rock-salt hafnium mononitride (Fm$\bar{3}$m); PBEsol; cell volume V (Z = 4) 91.20 Å³; volume per atom 11.40 Å³
hafnium nickel stannide (HfNiSn) (P$\bar{6}$2c); PBE; cell volume V 320.2 Å³; number of atoms in the cell 18; volume per atom 17.79 Å³